## Au5Cr [Pmmm]
HSE06 results
magnetic moment per formula unit: 0.00 μB